Sr<sub>2</sub>NiAgAs<sub>2</sub> (P-6m2); r²SCAN; nearest-neighbour bond length d(Ag–As): 2.48 angstrom; nearest-neighbour bond length d(Ni–As): 2.48 angstrom; nearest-neighbour bond length d(Sr–Ni): 3.25 angstrom
LaRh2Ga (R-3m); r²SCAN; nearest-neighbour bond length d(Rh–Ga): 2.55 angstrom; nearest-neighbour bond length d(La–Rh): 3.09 angstrom
MgGa4Al (P6/mmm); r²SCAN; distance between nearest gallium atoms: 2.63 angstrom; nearest-neighbour bond length d(Mg–Al): 2.93 angstrom
NaLaCu2F8 (I422); r²SCAN+U; nearest-neighbour bond length d(Cu–F): 1.90 angstrom; nearest-neighbour bond length d(La–F): 2.42 angstrom; nearest-neighbour bond length d(Na–F): 2.43 angstrom
KTlTcF<sub>6</sub> (P-31c); r²SCAN; nearest-neighbour bond length d(Tc–F): 1.95 angstrom; nearest-neighbour bond length d(K–F): 2.68 angstrom; nearest-neighbour bond length d(Tl–F): 2.77 angstrom
Ca2Zn3Ga2 (C2/m); r²SCAN; distance between nearest zinc atoms: 2.54 angstrom; nearest-neighbour bond length d(Zn–Ga): 2.62 angstrom; nearest-neighbour bond length d(Ca–Zn): 3.01 angstrom
LaRhH<sub>2</sub> (P4/mmm); r²SCAN; nearest-neighbour bond length d(Rh–H): 1.85 angstrom; nearest-neighbour bond length d(La–H): 2.66 angstrom
Ba<sub>2</sub>Mg<sub>12</sub>Si<sub>7</sub> (P-6); r²SCAN; nearest-neighbour bond length d(Mg–Si): 2.63 angstrom; nearest-neighbour bond length d(Ba–Si): 3.44 angstrom
LaNiAs (P-6m2); r²SCAN; nearest-neighbour bond length d(Ni–As): 2.40 angstrom; nearest-neighbour bond length d(La–As): 3.16 angstrom; nearest-neighbour bond length d(La–Ni): 3.16 angstrom
C<sub>5</sub>H<sub>5</sub>CuN<sub>6</sub>O (P2<sub>1</sub>/c); r²SCAN+rVV10; nearest-neighbour bond length d(N–H): 1.01 angstrom; nearest-neighbour bond length d(C–H): 1.08 angstrom; distance between nearest nitrogen atoms: 1.17 angstrom; nearest-neighbour bond length d(C–O): 1.24 angstrom; nearest-neighbour bond length d(C–N): 1.33 angstrom; nearest-neighbour bond length d(Cu–N): 1.93 angstrom
C<sub>8</sub>H<sub>10</sub>FeN<sub>4</sub>O<sub>6</sub>S<sub>2</sub> (P-1); r²SCAN+rVV10; nearest-neighbour bond length d(O–H): 0.98 angstrom; nearest-neighbour bond length d(N–H): 1.03 angstrom; nearest-neighbour bond length d(C–H): 1.08 angstrom; nearest-neighbour bond length d(C–O): 1.27 angstrom; nearest-neighbour bond length d(C–N): 1.35 angstrom; nearest-neighbour bond length d(C–S): 1.69 angstrom
RbMnCl<sub>3</sub>·2H<sub>2</sub>O (P-1); r²SCAN+U; nearest-neighbour bond length d(O–H): 0.97 angstrom; nearest-neighbour bond length d(H–Cl): 2.17 angstrom; nearest-neighbour bond length d(Mn–O): 2.18 angstrom; nearest-neighbour bond length d(Rb–Cl): 3.28 angstrom
Sr3OTe2 (C2/c); r²SCAN+rVV10; nearest-neighbour bond length d(Sr–O): 2.35 angstrom; nearest-neighbour bond length d(Sr–Te): 3.31 angstrom
MgPdAu6 (P-6m2); r²SCAN; distance between nearest gold atoms: 2.86 angstrom; nearest-neighbour bond length d(Mg–Au): 2.89 angstrom; nearest-neighbour bond length d(Pd–Au): 2.89 angstrom
C<sub>15</sub>H<sub>15</sub>N<sub>5</sub>O<sub>3</sub>Zn (P-1); r²SCAN+rVV10; nearest-neighbour bond length d(N–H): 1.03 angstrom; nearest-neighbour bond length d(C–H): 1.08 angstrom; nearest-neighbour bond length d(C–O): 1.26 angstrom; nearest-neighbour bond length d(C–N): 1.29 angstrom; distance between nearest carbon atoms: 1.37 angstrom; nearest-neighbour bond length d(Zn–N): 2.00 angstrom
wallisite (TlPbCuAs2S5); r²SCAN; nearest-neighbour bond length d(As–S): 2.23 angstrom; nearest-neighbour bond length d(Cu–S): 2.23 angstrom; nearest-neighbour bond length d(Pb–S): 2.80 angstrom; nearest-neighbour bond length d(Tl–S): 3.03 angstrom
Tb<sub>2</sub>Au<sub>2</sub>Sn (P4/mbm); r²SCAN; distance between nearest gold atoms: 2.83 angstrom; nearest-neighbour bond length d(Tb–Au): 2.94 angstrom; nearest-neighbour bond length d(Au–Sn): 3.10 angstrom
HfTi<sub>2</sub>Rh (Immm); r²SCAN; nearest-neighbour bond length d(Hf–Rh): 2.74 angstrom; nearest-neighbour bond length d(Ti–Rh): 2.76 angstrom
Na<sub>4</sub>TbY<sub>3</sub>S<sub>8</sub> (R-3m); r²SCAN; nearest-neighbour bond length d(Y–S): 2.75 angstrom; nearest-neighbour bond length d(Tb–S): 2.76 angstrom; nearest-neighbour bond length d(Na–S): 2.91 angstrom
YSeBr (Pmmn); r²SCAN+rVV10; nearest-neighbour bond length d(Y–Br): 2.81 angstrom; nearest-neighbour bond length d(Y–Se): 2.83 angstrom
ZrWAl (Imma); r²SCAN; distance between nearest tungsten atoms: 2.65 angstrom; distance between nearest aluminum atoms: 2.67 angstrom; nearest-neighbour bond length d(Zr–Al): 3.10 angstrom
Sc<sub>2</sub>Pd<sub>9</sub>In (P4/mmm); r²SCAN; nearest-neighbour bond length d(Sc–Pd): 2.79 angstrom; distance between nearest palladium atoms: 2.80 angstrom; nearest-neighbour bond length d(Pd–In): 2.82 angstrom
TbErCu<sub>2</sub>O<sub>4</sub> (P-3m1); r²SCAN; nearest-neighbour bond length d(Cu–O): 1.81 angstrom; nearest-neighbour bond length d(Er–O): 2.26 angstrom; nearest-neighbour bond length d(Tb–O): 2.29 angstrom
CaMo2B6 (Immm); r²SCAN; distance between nearest boron atoms: 1.75 angstrom; nearest-neighbour bond length d(Mo–B): 2.23 angstrom; nearest-neighbour bond length d(Ca–B): 2.88 angstrom
Li8Bi2Po (Immm); r²SCAN; distance between nearest lithium atoms: 2.78 angstrom; nearest-neighbour bond length d(Li–Bi): 2.86 angstrom; nearest-neighbour bond length d(Li–Po): 2.88 angstrom
Na<sub>3</sub>CdIn<sub>3</sub>Br<sub>8</sub> (R-3m); r²SCAN+rVV10; nearest-neighbour bond length d(Cd–Br): 2.80 angstrom; nearest-neighbour bond length d(Na–Br): 2.94 angstrom; nearest-neighbour bond length d(In–Br): 3.28 angstrom
C18H13NO2 (P-1); r²SCAN+rVV10; nearest-neighbour bond length d(C–H): 1.08 angstrom; nearest-neighbour bond length d(C–O): 1.21 angstrom; nearest-neighbour bond length d(C–N): 1.37 angstrom; distance between nearest carbon atoms: 1.38 angstrom
Sc<sub>3</sub>TaNb<sub>2</sub>C<sub>6</sub> (C2/m); r²SCAN; nearest-neighbour bond length d(Ta–C): 2.22 angstrom; nearest-neighbour bond length d(Nb–C): 2.23 angstrom; nearest-neighbour bond length d(Sc–C): 2.32 angstrom
AcPuO4(OH)2 (P-1); r²SCAN+U; nearest-neighbour bond length d(O–H): 0.98 angstrom; nearest-neighbour bond length d(Pu–O): 1.83 angstrom; nearest-neighbour bond length d(Ac–O): 2.62 angstrom
RaRhF6 (R-3m); r²SCAN; nearest-neighbour bond length d(Rh–F): 1.92 angstrom; nearest-neighbour bond length d(Ra–F): 2.86 angstrom
Ag5SF2 (Cm); r²SCAN; nearest-neighbour bond length d(Ag–F): 2.23 angstrom; nearest-neighbour bond length d(Ag–S): 2.38 angstrom
K5(PO4)F2 (Amm2); r²SCAN; nearest-neighbour bond length d(P–O): 1.55 angstrom; nearest-neighbour bond length d(K–F): 2.58 angstrom; nearest-neighbour bond length d(K–O): 2.61 angstrom